Simulation summary

Task: estimate the revTPSS result for Y2ScInN4 [Pmm2].
Answer: conventional cell volume 107.4 Å³, number of formula units Z 1 and volume per atom 13.42 Å³